{"compound": "Ni7Ru", "space_group": "Fm-3m", "method": "GGA-PBEsol", "volume of the unit cell (Z = 4) [Å³]": 346.2, "volume per atom [Å³]": 10.82}